First-principles data

Within DFT (r2SCAN), CuIrTi<sub>6</sub> (Pm-3) is found to have a calculated band-gap energy of 0.00 eV.
Within DFT (r2SCAN), NbZrSr<sub>2</sub>O<sub>6</sub> (P4/mmm) is found to have an EFG asymmetry (Nb) of 0.00, a Nb quadrupolar coupling constant C<sub>Q</sub> (absolute value) of 32.5 MHz and a highest zero-field quadrupole resonance frequency of the Nb nuclei of 5.42 MHz.
AlCoIrTi(110) (P4mm) (10.6 Å thick film) was studied in hybrid DFT (HSE06), where its density of states within about 0.2 eV of the Fermi energy equals 0.285 states/eV per atom.
Within r2SCAN with HSE06 band edges, the BaSi<sub>6</sub>/6H-SiC(0001) interface (remark: this method failed its lab check) is found to have an n-type Schottky barrier height of 0.63 eV and a p-type Schottky barrier height of 2.28 eV.